Y2CrN (R-3m) by r2SCAN (remark: another spin order may be lower) → total spin moment 3.01 μB per formula unit
Sn4GeTe4Se (R3m) by HSE06+D3 → total spin moment 0.00 μB per formula unit